PBEsol run on AlGa2In2P5 (F222) (remark: doubtful: it relaxed to a cell whose proportions differ from the given one's by over 8%) finished: unit cell volume = 886.4 Å³, number of formula units Z = 4
PET-MAD-S 1.6 (machine-learned potential) run on AlGaInN3 (P3m1) finished: unit cell volume (Z = 2) = 148.6 Å³, volume per atom = 12.39 Å³